Calculated properties

LAK gives W5Ti (P-3m1, #164) an energy of formation of -0.03 eV per atom.

r2SCAN+U predicts that Co4Cu3AgO12 (Im-3, #204) has an absorption of a small sphere in water (400 to 700 nm) of 11 μm²/μm³ and an absorption of a small sphere in water (700 to 1350 nm) of 4.1 μm²/μm³.